Computed values

Q: What does DFT-r2SCAN give for Pd2SnTh2 [Immm]?
A: The density is 11.12 g/cm³, the cohesive energy E_c is 5.47 eV/atom and the N(E_F) is 0.643 per eV per atom.

Q: What does DFT-r2SCAN give for SrSnN2 [R-3m]?
A: The density is 6.73 g/cm³ and the energy above the lowest-energy combination of other phases is 78 meV/atom.

Task: estimate the DFT-r2SCAN result for NaGeP [R3m].
Answer: density 3.20 g/cm³, energy above the lowest-energy combination of other phases 24 meV/atom and cohesive energy E_c 3.12 eV/atom

Q: What does DFT-r2SCAN give for CaThMo2O6 [Pmn21]?
A: The density is 7.36 g/cm³, the energy above the lowest-energy combination of other phases is 161 meV/atom and the cohesive energy E_c is 6.39 eV/atom.

Task: estimate the r2SCAN+rVV10 result for CsRbCl2 [P4/mmm].
Answer: density 3.79 g/cm³, energy above the lowest-energy combination of other phases 5 meV/atom and cohesive energy E_c 3.36 eV/atom

As measured, VO2 (P21/c) has a density of 4.65 g/cm³ (specific gravity) and a cohesive energy of 5.96 eV per atom (heats of formation).
Task: estimate the DFT-r2SCAN result for VO2 (vanadium dioxide) [P2_1/c].
Answer: density 4.18 g/cm³, energy above the lowest-energy combination of other phases 22 meV/atom and cohesive energy E_c 6.04 eV/atom

Task: estimate the r2SCAN+U result for Cl6GaRb2Ti [C2/m].
Answer: density 2.57 g/cm³ and energy above the lowest-energy combination of other phases 77 meV/atom

Q: What does r2SCAN+rVV10 give for Br3InMg [Pm-3m]?
A: The density is 4.36 g/cm³, the energy above the lowest-energy combination of other phases is 70 meV/atom and the cohesive energy E_c is 3.03 eV/atom.

Q: What does DFT-r2SCAN give for AgBr2Cs [Cmcm]?
A: The density is 4.83 g/cm³ and the energy above the lowest-energy combination of other phases is -12 meV/atom.

Task: estimate the DFT-r2SCAN result for gamma′-Co3Nb (no spin).
Answer: density 9.59 g/cm³, cohesive energy E_c 5.13 eV/atom and N(E_F) 0.67 per eV per atom

Task: estimate the DFT-r2SCAN result for Ge4Pt4U3 [Immm].
Answer: density 14.10 g/cm³, energy above the lowest-energy combination of other phases 69 meV/atom and cohesive energy E_c 5.71 eV/atom

Q: What does DFT-r2SCAN give for ZrNb2O6F2 [Cmm2]?
A: The density is 4.09 g/cm³ and the cohesive energy E_c is 6.57 eV/atom.